r2SCAN+U shifted to the HSE06 gap run on LiSrVF6 (P312) finished: long-wavelength index of refraction = 1.45, electronic part of the relative permittivity (εel) = 2.12, n at 589 nm = 1.46, optical birefringence (λ → ∞) = 0.005, birefringence at 589 nm = 0.005, constringence = 82
r2SCAN+U shifted to the HSE06 gap run on MgCr2O10P2 (No. 1) finished: long-wavelength index of refraction = 2.82, electronic part of the relative permittivity (εel) = 7.93, n at 589 nm = 1.77, optical birefringence (λ → ∞) = 2.171, birefringence at 589 nm = 0.555, direct-transition absorption onset at α = 1 × 10⁴ cm⁻¹ = 1.37 eV
r2SCAN+rVV10 shifted to the HSE06 gap run on Sr4Sb2O (No. 11) finished: long-wavelength index of refraction = 2.80, electronic part of the relative permittivity (εel) = 7.83, n at 589 nm = 3.38, optical birefringence (λ → ∞) = 0.172, birefringence at 589 nm = 0.213, direct-transition absorption onset at α = 1 × 10⁴ cm⁻¹ = 1.37 eV
r2SCAN shifted to the HSE06 gap run on PbCu2Te2O6Cl2 (No. 4) finished: long-wavelength index of refraction = 2.05, electronic part of the relative permittivity (εel) = 4.20, n at 589 nm = 2.11, optical birefringence (λ → ∞) = 0.036, birefringence at 589 nm = 0.042, constringence = 20
r2SCAN shifted to the HSE06 gap run on CaAs2O6 (P-31m) finished: long-wavelength index of refraction = 1.81, electronic part of the relative permittivity (εel) = 3.27, n at 589 nm = 1.83, optical birefringence (λ → ∞) = 0.053, birefringence at 589 nm = 0.057, constringence = 57; vs measured: refractive index 1.635 (at 589 nm, greatest principal value)
r2SCAN shifted to the HSE06 gap run on BaHfAs2O8 (No. 147) finished: long-wavelength index of refraction = 1.74, electronic part of the relative permittivity (εel) = 3.04, n at 589 nm = 1.77, optical birefringence (λ → ∞) = 0.027, birefringence at 589 nm = 0.028, constringence = 52
r2SCAN shifted to the HSE06 gap run on calcium bismuth titanium oxide (CaBi2TiO6) (No. 146) finished: long-wavelength index of refraction = 2.32, electronic part of the relative permittivity (εel) = 5.40, n at 589 nm = 2.43, optical birefringence (λ → ∞) = 0.106, birefringence at 589 nm = 0.132, constringence = 18
r2SCAN shifted to the HSE06 gap run on magnesium scandium vanadium sulfide (Mg2Sc3VS8) (No. 166) finished: long-wavelength index of refraction = 2.36, electronic part of the relative permittivity (εel) = 5.55, n at 589 nm = 2.53, optical birefringence (λ → ∞) = 0.068, birefringence at 589 nm = 0.148, direct-transition absorption onset at α = 1 × 10⁴ cm⁻¹ = 2.29 eV
r2SCAN+U shifted to the HSE06 gap run on CrLiNa3SbO6 (No. 5) finished: long-wavelength index of refraction = 1.81, electronic part of the relative permittivity (εel) = 3.29, n at 589 nm = 1.84, optical birefringence (λ → ∞) = 0.086, birefringence at 589 nm = 0.095, constringence = 38
r2SCAN+rVV10 shifted to the HSE06 gap run on C2H3BF4LiN (No. 14) finished: long-wavelength index of refraction = 1.43, electronic part of the relative permittivity (εel) = 2.04, n at 589 nm = 1.44, optical birefringence (λ → ∞) = 0.096, birefringence at 589 nm = 0.102, constringence = 73
r2SCAN+U shifted to the HSE06 gap run on BaWF5 (C2/c) finished: long-wavelength index of refraction = 1.51, electronic part of the relative permittivity (εel) = 2.28, n at 589 nm = 1.52, optical birefringence (λ → ∞) = 0.015, birefringence at 589 nm = 0.016, constringence = 56
r2SCAN+rVV10 shifted to the HSE06 gap run on bismuth selenide (BiSe2) (No. 12) finished: long-wavelength index of refraction = 3.82, electronic part of the relative permittivity (εel) = 14.6, n at 589 nm = 4.76, optical birefringence (λ → ∞) = 0.603, birefringence at 589 nm = 1.389, direct-transition absorption onset at α = 1 × 10⁴ cm⁻¹ = 1.30 eV
r2SCAN shifted to the HSE06 gap run on intermetallic HfZrPt2Sn2 (No. 6) finished: long-wavelength index of refraction = 3.85, electronic part of the relative permittivity (εel) = 14.8, n at 589 nm = 4.96, optical birefringence (λ → ∞) = 0.001, birefringence at 589 nm = 0.004, direct-transition absorption onset at α = 1 × 10⁴ cm⁻¹ = 2.18 eV
r2SCAN shifted to the HSE06 gap run on lanthanum scandium sulfide (LaSc3S6) (No. 11) finished: long-wavelength index of refraction = 2.70, electronic part of the relative permittivity (εel) = 7.29, n at 589 nm = 2.99, optical birefringence (λ → ∞) = 0.042, birefringence at 589 nm = 0.058, direct-transition absorption onset at α = 1 × 10⁴ cm⁻¹ = 2.21 eV
r2SCAN+rVV10 shifted to the HSE06 gap run on C14H12Br4 (No. 2) finished: long-wavelength index of refraction = 1.93, electronic part of the relative permittivity (εel) = 3.73, n at 589 nm = 2.03, optical birefringence (λ → ∞) = 0.382, birefringence at 589 nm = 0.512, constringence = 11
r2SCAN+rVV10 shifted to the HSE06 gap run on C8H14Br2N2O2 (No. 14) finished: long-wavelength index of refraction = 1.66, electronic part of the relative permittivity (εel) = 2.77, n at 589 nm = 1.69, optical birefringence (λ → ∞) = 0.171, birefringence at 589 nm = 0.186, constringence = 46
r2SCAN+rVV10 shifted to the HSE06 gap run on francium silver oxide (FrAg3O2) (No. 164) finished: long-wavelength index of refraction = 2.12, electronic part of the relative permittivity (εel) = 4.50, n at 589 nm = 2.24, optical birefringence (λ → ∞) = 0.209, birefringence at 589 nm = 0.282, direct-transition absorption onset at α = 1 × 10⁴ cm⁻¹ = 2.73 eV
r2SCAN shifted to the HSE06 gap run on NH4CsBr2 (No. 141) finished: long-wavelength index of refraction = 1.60, electronic part of the relative permittivity (εel) = 2.57, n at 589 nm = 1.63, optical birefringence (λ → ∞) = 0.015, birefringence at 589 nm = 0.016, constringence = 35
r2SCAN shifted to the HSE06 gap run on LaAuOSe (Cmme) finished: long-wavelength index of refraction = 2.78, electronic part of the relative permittivity (εel) = 7.74, n at 589 nm = 3.10, optical birefringence (λ → ∞) = 0.165, birefringence at 589 nm = 0.350, direct-transition absorption onset at α = 1 × 10⁴ cm⁻¹ = 1.91 eV
r2SCAN+rVV10 shifted to the HSE06 gap run on GeSF2 (No. 52) finished: long-wavelength index of refraction = 1.80, electronic part of the relative permittivity (εel) = 3.23, n at 589 nm = 1.83, optical birefringence (λ → ∞) = 0.138, birefringence at 589 nm = 0.157, constringence = 29
r2SCAN+rVV10 shifted to the HSE06 gap run on mercury tin selenide (HgSnSe) (No. 160) finished: long-wavelength index of refraction = 2.90, electronic part of the relative permittivity (εel) = 8.41, n at 589 nm = 3.92, optical birefringence (λ → ∞) = 0.031, birefringence at 589 nm = 0.388, direct-transition absorption onset at α = 1 × 10⁴ cm⁻¹ = 1.85 eV
r2SCAN shifted to the HSE06 gap run on RbNb3O6(TeO3)2 (Pbcm) finished: long-wavelength index of refraction = 2.10, electronic part of the relative permittivity (εel) = 4.39, n at 589 nm = 2.16, optical birefringence (λ → ∞) = 0.102, birefringence at 589 nm = 0.115, constringence = 23
r2SCAN shifted to the HSE06 gap run on barium lanthanum oxide (Ba3La4O9) (No. 146) finished: long-wavelength index of refraction = 1.94, electronic part of the relative permittivity (εel) = 3.75, n at 589 nm = 1.98, optical birefringence (λ → ∞) = 0.013, birefringence at 589 nm = 0.014, constringence = 34
r2SCAN+rVV10 shifted to the HSE06 gap run on rubidium thallium tin chloride (RbTl2Sn2Cl7) (No. 44) finished: long-wavelength index of refraction = 2.05, electronic part of the relative permittivity (εel) = 4.19, n at 589 nm = 2.19, optical birefringence (λ → ∞) = 0.102, birefringence at 589 nm = 0.167, constringence = 7.7